Simulation summary

According to r2SCAN+rVV10 with HSE06 band edges, Sr₂NBr(0001) on top of InVO₄(010) has a ΔE_v (Sr₂NBr relative to InVO₄) of 3.62 eV and a ΔE_c (Sr₂NBr relative to InVO₄) of 1.85 eV. At the r2SCAN+rVV10 with HSE06 band edges level, CdGeAs₂(100) on top of Mg₃NF₃(100) shows a ΔE_v (CdGeAs₂ relative to Mg₃NF₃) of 2.72 eV and a ΔE_c (CdGeAs₂ relative to Mg₃NF₃) of -2.30 eV. At the r2SCAN+rVV10 with HSE06 band edges level, Ag₃PS₄(100) on top of ThNiSn(100) shows a ΔE_v (Ag₃PS₄ relative to ThNiSn) of -1.06 eV and a ΔE_c (Ag₃PS₄ relative to ThNiSn) of 1.01 eV. According to r2SCAN+rVV10 with HSE06 band edges, P-3m1 Cs2PtC2(10-10) on F-43m GaAs(110) has a ΔE_v (Cs₂PtC₂ relative to GaAs) of 1.26 eV and a ΔE_c (Cs₂PtC₂ relative to GaAs) of 1.47 eV. According to r2SCAN+rVV10 with HSE06 band edges, F-43m BP(110) on I-42d AgGaTe2(101) has a ΔE_v (BP relative to AgGaTe₂) of -0.580 eV and a ΔE_c (BP relative to AgGaTe₂) of 0.312 eV. At the r2SCAN+rVV10 with HSE06 band edges level, PbSe(100) on top of GeAsSe(001) shows a ΔE_v (PbSe relative to GeAsSe) of 1.26 eV. At the r2SCAN+rVV10 with HSE06 band edges level, hexagonal CdSe(101̄0) on top of BaTe₂(100) shows a ΔE_v (CdSe relative to BaTe₂) of -1.44 eV and a ΔE_c (CdSe relative to BaTe₂) of -1.06 eV. According to r2SCAN+rVV10 with HSE06 band edges, trigonal Si₃N₄(101̄0) on top of BiAlO₃(112̄0) has a ΔE_v (Si₃N₄ relative to BiAlO₃) of 1.32 eV. According to r2SCAN+rVV10 with HSE06 band edges, trigonal La₂O₃(0001) on top of WSe₂(0001) has a ΔE_v (La₂O₃ relative to WSe₂) of -1.57 eV and a ΔE_c (La₂O₃ relative to WSe₂) of 2.29 eV. At the r2SCAN+rVV10 with HSE06 band edges level, PbS(100) on top of CuGaO₂(011̄2) shows a ΔE_v (PbS relative to CuGaO₂) of 0.737 eV and a ΔE_c (PbS relative to CuGaO₂) of -1.26 eV. According to r2SCAN+rVV10 with HSE06 band edges, Cs₂PtCl₆(111) on top of Cs₂TeCl₆(111) has a ΔE_v (Cs₂PtCl₆ relative to Cs₂TeCl₆) of -0.861 eV and a ΔE_c (Cs₂PtCl₆ relative to Cs₂TeCl₆) of -0.896 eV. At the r2SCAN+rVV10 with HSE06 band edges level, AlInN₂(010) [wurtzite (10-10)] on top of Cu₂HgSiSe₄(110) shows a ΔE_v (AlInN₂ relative to Cu₂HgSiSe₄) of -0.57 eV and a ΔE_c (AlInN₂ relative to Cu₂HgSiSe₄) of 0.90 eV. According to r2SCAN+rVV10 with HSE06 band edges, RuSb₂(101) on top of Ag₃PS₄(100) has a ΔE_v (RuSb₂ relative to Ag₃PS₄) of 1.07 eV and a ΔE_c (RuSb₂ relative to Ag₃PS₄) of -0.708 eV. At the r2SCAN+rVV10 with HSE06 band edges level, Na₂PtO₂(001) on top of HfSiO₄(110) shows a ΔE_v (Na₂PtO₂ relative to HfSiO₄) of 5.37 eV and a ΔE_c (Na₂PtO₂ relative to HfSiO₄) of 1.26 eV. According to r2SCAN+rVV10 with HSE06 band edges, I41/amd ZrSiO4(110) on Cmc21 Al4CO4(010) has a ΔE_v (ZrSiO₄ relative to Al₄CO₄) of -0.58 eV and a ΔE_c (ZrSiO₄ relative to Al₄CO₄) of 0.70 eV. According to r2SCAN+rVV10 with HSE06 band edges, TiO₂(101) [I4₁/amd] on top of CaNb₂O₆(100) has a ΔE_v (TiO₂ relative to CaNb₂O₆) of -2.63 eV and a ΔE_c (TiO₂ relative to CaNb₂O₆) of -4.32 eV.